DFT results

crystal	symmetry	theory	density of states N(E) averaged over approximately EF ± 0.2 eV [states/eV per atom]	near-EF spin polarization [%]	highest spin magnetic moment among all atomic sites [Bohr magnetons]
tetragonal Fe2CoPd3	P4/mmm	PBEsol	0.853	-67.55	2.936